Calculated properties

Formula & Space group & Functional & (∂P/∂T)_V at 300 K (MLIP) [MPa/K] \\
\hline
Y2S3 & R-3c & PET-OMat & 1.81 \\
W$_4$ReP$_4$ (tungsten rhenium phosphide) & I4/m, #87 & PET-OMAD & 4.23 \\
CaPdAs (calcium palladium arsenide) & P-62m, #189 & PET-OMAD & 4.10 \\
HfTiC2 & R-3m & PET-OMAD & 4.60 \\
SrS3 & P-421m & PET-OMAD & 3.02 \\
SrPdAg intermetallic & Imm2, #44 & PET-OMAD & 3.62 \\
NbOsSb (niobium osmium antimonide) & F-43m, #216 & PET-OMAD & 3.39 \\
Ge1 Si1 Tc1 Y1 & Cmcm, #63 & PET-OMAD & 3.17 \\
La1 O1 P1 Zn1 & P4/nmm, #129 & PET-MAD & 2.29 \\